DFT results

Formula  Space group  Case  Method  ρ0λ along c [10⁻¹⁶ Ω m²]
Ta₂Rh  I4/mcm, No. 140  on the lattice of Ta2Co  r2SCAN meta-GGA  13.38
ordered Sr₀.₅Ca₀.₅ZnSi  P3̄m1, No. 164  -  r2SCAN meta-GGA  135.3
AgCu3In2  P3m1  -  r2SCAN meta-GGA  9.644
HfVSi  P4/nmm, No. 129  -  DFT (PBEsol)  29.58
IrNiSn₄  P4/mmm, No. 123  on the lattice of CoNiSn4  r2SCAN meta-GGA  21.72
TaPd2Zn  P4/mmm  -  r2SCAN meta-GGA  10.77